Calculations on LiAgZnSiSe₃Te (#1) with optB88-vdW yield a volume of the unit cell of 203.5 Å³ and a number of formula units Z of 1.
Calculations on NbWMoSi₆ (#42) with r2SCAN+SOC yield a cell volume V (Z = 4) of 496.0 Å³.
Calculations on Ta4NbFe (C2/m) with DFT-HSE06 yield a unit-cell volume (Z = 2) of 205.7 Å³ and a volume per atom of 17.14 Å³.
Calculations on CaV₂O₄ (#11) with DFT-r2SCAN yield a cell volume of 164.2 Å³ and a number of atoms in the cell of 14.
Calculations on Pt₃Pd (#65) with CHGNet 0.3.0 (machine-learned potential) yield a volume of the unit cell of 124.9 Å³ and a number of atoms in the cell of 8.
With DFT-r2SCAN, we obtain for HfNb₃Ru₂Zn₂ (#107) a unit cell volume (16 atoms) of 261.2 Å³.
With MACE-MPA-0 (machine-learned potential), we obtain for Hf₂PdSi₂ (#12) a unit cell volume (Z = 4) of 333.2 Å³.
With DFT-PBEsol, we obtain for LiIn₃As₂Se₂ (#115) a cell volume (8 atoms) of 215.9 Å³.
Calculations on RhPt₃Sn₂ (#26) with DFT-r2SCAN yield a volume of the conventional unit cell of 202.7 Å³, a number of atoms in the cell of 12 and a volume per atom of 16.89 Å³.
Calculations on Cu3In2AlO6 (C2/m) with SevenNet-0 (machine-learned potential) yield a cell volume (24 atoms) of 308.5 Å³.
With DFT-r2SCAN, we obtain for TiSiC₂ (#115) a unit cell volume of 47.01 Å³, a number of atoms in the cell of 4 and a volume per atom of 11.75 Å³.
Calculations on Cs₃Sc₂Cl₉ (#167) with r2SCAN+rVV10 yield a unit-cell volume (hexagonal axes, 84 atoms) of 2453 Å³.
With r2SCAN+rVV10, we obtain for HgNb₂Te₄ (#156) a unit cell volume (7 atoms) of 204.1 Å³.
With EAM (force field), we obtain for Mo (molybdenum) (#72) (remark: doubtful: it relaxed to a cell whose proportions differ from the given one's by over 8%) a unit cell volume of 203.2 Å³ and a number of atoms in the cell of 12.
With HSE12s, we obtain for TaNb₃C₃ (#160) a unit cell volume (hexagonal axes, 21 atoms) of 256.2 Å³.
With r2SCAN+rVV10, we obtain for Li2(BF4)F (I41/amd) a volume of the conventional unit cell (32 atoms) of 311.7 Å³.
Calculations on ScNiAlSi (#36) with DFT-PBE yield a cell volume V (16 atoms) of 239.2 Å³.
Calculations on ScIBr (#11) with r2SCAN+D3(BJ) yield a conventional cell volume of 179.4 Å³ and a number of atoms in the cell of 6.
With DFT-r2SCAN, we obtain for Sc₄CN₃ (#123) a volume of the conventional unit cell (Z = 1) of 93.84 Å³.
With DFT-PBEsol, we obtain for CaCN₂ (calcium carbodiimide) (#194) a cell volume of 114.2 Å³ and a number of atoms in the cell of 8.
With DFT-r2SCAN, we obtain for LaPd₄Te₂ (#136) a unit cell volume of 283.9 Å³ and a number of atoms in the cell of 14.
Calculations on Ti3Ta3B4 (Amm2) with DFT-r2SCAN yield a cell volume V of 241.0 Å³ and a number of atoms in the cell of 20.
With r2SCAN+rVV10, we obtain for InAlN2 (P4/mmm) a unit-cell volume of 42.77 Å³ and a number of formula units Z of 1.
Calculations on PbLa₂O₂ (#139) with DFT-r2SCAN yield a unit-cell volume (10 atoms) of 243.1 Å³.